{"formula": "C₁₃H₉CuN₃O₃S₂", "sg": "P1̄", "xc": "r2SCAN+rVV10", "energy above the hull (EAH) [meV atom⁻¹]": 279, "E_coh [eV per atom]": 5.11, "theoretical density [g/cc]": 1.91}
{"formula": "Cl8 Os1 Zn2", "sg": "P1̄", "xc": "r2SCAN+rVV10", "energy above the hull (EAH) [meV atom⁻¹]": 20, "E_coh [eV per atom]": 3.11, "theoretical density [g/cc]": 3.98, "spin-orbit-corrected formation energy per atom [eV per atom]": -1.065}
{"formula": "Br6 Pa1 Ti1", "sg": "C2/m", "xc": "r2SCAN+U+rVV10", "energy above the hull (EAH) [meV atom⁻¹]": 27, "theoretical density [g/cc]": 4.93, "spin-orbit-corrected formation energy per atom [eV per atom]": -1.571}
{"formula": "Ga1 P1 Se4", "sg": "P2₁/c", "xc": "r2SCAN+rVV10", "energy above the hull (EAH) [meV atom⁻¹]": 0.0, "E_coh [eV per atom]": 3.24, "theoretical density [g/cc]": 4.36}
{"formula": "RbSiAsS4", "sg": "P21/m", "xc": "r2SCAN+rVV10", "energy above the hull (EAH) [meV atom⁻¹]": 43, "E_coh [eV per atom]": 3.78, "theoretical density [g/cc]": 2.92}
{"formula": "Br2 Cl2 Ta1", "sg": "Immm", "xc": "r2SCAN+rVV10", "energy above the hull (EAH) [meV atom⁻¹]": 0.0, "E_coh [eV per atom]": 4.14, "theoretical density [g/cc]": 5.15, "spin-orbit-corrected formation energy per atom [eV per atom]": -1.346}
{"formula": "Ag1 I6 Rb2 Sc1", "sg": "Fm3̄m", "xc": "r2SCAN+rVV10", "energy above the hull (EAH) [meV atom⁻¹]": 41, "E_coh [eV per atom]": 3.06, "theoretical density [g/cc]": 4.53, "spin-orbit-corrected formation energy per atom [eV per atom]": -1.271}
{"formula": "Pm1 Pr2 Rb3 S6", "sg": "C2/m", "xc": "r2SCAN+rVV10", "remark": "4f levels left out", "energy above the hull (EAH) [meV atom⁻¹]": 1, "theoretical density [g/cc]": 4.14}
{"formula": "BaSb2B4O12", "sg": "C2/c", "xc": "r2SCAN meta-GGA", "energy above the hull (EAH) [meV atom⁻¹]": 0.0, "E_coh [eV per atom]": 5.83, "theoretical density [g/cc]": 4.56, "spin-orbit-corrected formation energy per atom [eV per atom]": -2.352}
{"formula": "Na6MgS4", "sg": "P63mc", "xc": "r2SCAN meta-GGA", "energy above the hull (EAH) [meV atom⁻¹]": 0.0, "E_coh [eV per atom]": 3.17, "theoretical density [g/cc]": 1.98}
{"formula": "Cs4 O12 Pa3 U1", "sg": "Im3̄m", "xc": "r2SCAN meta-GGA", "energy above the hull (EAH) [meV atom⁻¹]": 4, "E_coh [eV per atom]": 6.32, "theoretical density [g/cc]": 7.96, "spin-orbit-corrected formation energy per atom [eV per atom]": -3.270}
{"formula": "C₁₂H₁₆O₄", "sg": "P1̄", "xc": "r2SCAN+rVV10", "energy above the hull (EAH) [meV atom⁻¹]": 183, "E_coh [eV per atom]": 4.71, "theoretical density [g/cc]": 1.39}
{"formula": "Rb2YPuO6", "sg": "Fm-3m", "xc": "r2SCAN+U", "energy above the hull (EAH) [meV atom⁻¹]": 12, "theoretical density [g/cc]": 6.34}
{"formula": "Al3 N1 O3", "sg": "Pnma", "measured": "Al3 N1 O3 (cubic, Fd-3m): density = 3.78 g/cm³ (calculated from lattice parameter)", "xc": "r2SCAN meta-GGA", "energy above the hull (EAH) [meV atom⁻¹]": 54, "E_coh [eV per atom]": 6.22, "theoretical density [g/cc]": 3.74}
{"formula": "Br6 Rb4 V1", "sg": "R3̄c", "xc": "r2SCAN+U+rVV10", "energy above the hull (EAH) [meV atom⁻¹]": 1, "theoretical density [g/cc]": 3.81}
{"formula": "Ni2V4O9", "sg": "Cc", "xc": "r2SCAN+U", "energy above the hull (EAH) [meV atom⁻¹]": 29, "theoretical density [g/cc]": 5.22}
{"formula": "ordered K₁.₅Na₀.₅CrO₄", "sg": "P3̄m1", "measured": "density = 2.767 g/cm³ (hexagonal)", "xc": "r2SCAN meta-GGA", "energy above the hull (EAH) [meV atom⁻¹]": 0.0, "E_coh [eV per atom]": 4.52, "theoretical density [g/cc]": 2.82}
{"formula": "HgGaTeCl", "sg": "P3m1", "xc": "r2SCAN+rVV10", "energy above the hull (EAH) [meV atom⁻¹]": 105, "E_coh [eV per atom]": 2.45, "theoretical density [g/cc]": 5.63, "spin-orbit-corrected formation energy per atom [eV per atom]": -0.527}
{"formula": "Ba1 Cl8 Na2 Np1", "sg": "P2/m", "xc": "r2SCAN+U", "energy above the hull (EAH) [meV atom⁻¹]": 69, "theoretical density [g/cc]": 3.13}
{"formula": "K2 Pu1 Se4 U1", "sg": "P2/m", "xc": "r2SCAN+rVV10", "energy above the hull (EAH) [meV atom⁻¹]": 0.0, "E_coh [eV per atom]": 4.54, "theoretical density [g/cc]": 6.04}
{"formula": "Ba1 Cs1 Cu1 F6", "sg": "C2/m", "xc": "r2SCAN meta-GGA", "energy above the hull (EAH) [meV atom⁻¹]": 49, "E_coh [eV per atom]": 4.16, "theoretical density [g/cc]": 4.39}
{"formula": "ordered In₀.₂₅Ga₀.₇₅Se", "sg": "P6₃mc", "xc": "r2SCAN+rVV10", "energy above the hull (EAH) [meV atom⁻¹]": 19, "E_coh [eV per atom]": 3.47, "theoretical density [g/cc]": 5.17}
{"formula": "Cd1 O1", "sg": "P6₃mc", "measured": "Cd1 O1 (cubic, Fm-3m): density = 8.238 g/cm³ (300 K, X-ray cell volume); Cd1 O1 (rocksalt, Fm-3m): cohesive energy = 3.2 eV per atom", "xc": "r2SCAN meta-GGA", "energy above the hull (EAH) [meV atom⁻¹]": 87, "E_coh [eV per atom]": 3.13, "theoretical density [g/cc]": 6.54}
{"formula": "Fr5 H3 I2", "sg": "C2/m", "xc": "r2SCAN+rVV10", "energy above the hull (EAH) [meV atom⁻¹]": 37, "theoretical density [g/cc]": 5.20, "spin-orbit-corrected formation energy per atom [eV per atom]": -0.795}